DFT results

T2-MgAl2C2 (P-3m1); r2SCAN+rVV10; volume of the unit cell: 56.75 Å³; number of atoms in the cell: 5; volume per atom: 11.35 Å³
CrPt2 (Immm); r2SCAN+rVV10 (remark: not the ground state; doubtful); volume of the unit cell (6 atoms): 82.83 Å³; volume per atom: 13.81 Å³